Q: What does r2SCAN give for Ag1 F8 Hg2 Mg1 (P-1)?
A: The hole effective mass along a direction 11° from [01−1] is 9.2 mₑ and the hole effective mass at 13° from the a* axis is 19 mₑ.

Task: estimate the r²SCAN+rVV10 result for Ag2 Pu1 Rb2 Te4 (C2/m).
Answer: effective mass of holes in the b direction 0.46 mₑ, hole effective mass along the a axis 2.4 mₑ and effective hole mass along the ab-plane normal 18 mₑ

Q: What does r2SCAN give for FrCuCoS2 (I-4m2)?
A: The m* of holes parallel to the (001) plane is 1.4 mₑ.

Task: estimate the r2SCAN result for Rb3CmO4 (P2/c).
Answer: hole effective mass at 18° from the c axis 1.0 mₑ and hole effective mass at 18° from the a* axis 5.1 mₑ

Task: estimate the r²SCAN+U result for Pb2VO(PO4)2 (P21/c).
Answer: effective mass of holes in the b direction 8.3 mₑ and c-axis hole effective mass 29 mₑ

Q: What does r²SCAN+U give for FeAu2InO6 (C2/c)?
A: The effective mass of holes in the b direction is 1.1 mₑ, the hole effective mass at 14° from the c axis is 2.5 mₑ and the hole effective mass at 14° from the a* axis is 6.3 mₑ.

Task: estimate the r2SCAN result for Rb3K(SeO3)2 (P-3m1).
Answer: m* of holes parallel to the (001) plane 8.6 mₑ and c-axis hole effective mass 5.6 mₑ

Q: What does r²SCAN+rVV10 give for C1 F2 N1 O2 P1 (I-4)?
A: The m* of holes parallel to the (001) plane is 14 mₑ.

Q: What does r2SCAN give for O6 Ti1 W1 Zn1 (P-31c)?
A: The m* of holes parallel to the (001) plane is 2.7 mₑ and the c-axis hole effective mass is 0.88 mₑ.

Task: estimate the r2SCAN result for Ca2 N4 Na1 Re1 (Pmn21).
Answer: hole effective mass along the a axis 4.7 mₑ, c-axis hole effective mass 4.7 mₑ and effective mass of holes in the b direction 9.5 mₑ

Q: What does r2SCAN give for B2 O6 Pb1 Zn2 (Pccn)?
A: The c-axis hole effective mass is 1.2 mₑ, the effective mass of holes in the b direction is 4.7 mₑ and the hole effective mass along the a axis is 5.2 mₑ.

Task: estimate the r²SCAN+rVV10 result for Nd2 Se6 Sm1 Tl3 (C2/m).
Answer: effective hole mass along the ab-plane normal 0.19 mₑ, hole effective mass along the a axis 0.39 mₑ and effective mass of holes in the b direction 0.39 mₑ